First-principles data

cubic HfOZr3 [Pm-3m, No. 221]
functional: r2SCAN, harmonic
ratio of the frequencies just above and just below the lowest phonon gap in r2SCAN (1 for a gapless spectrum): 1.64
zero-point energy (r2SCAN): 37.8 meV/atom
harmonic vibrational entropy at 298 K from r2SCAN: 157.0 J/(mol K)

tetragonal Cu2LaPd4 [I4/mmm, No. 139]
functional: r2SCAN meta-GGA
E_hull: 75 meV/atom
atomization energy per atom: 4.47 eV atom⁻¹
total DOS at the Fermi energy: 0.38 per eV per atom
unrenormalised electronic heat capacity coefficient: 6.23 mJ/(mol K²)
crystal density: 9.92 g/cc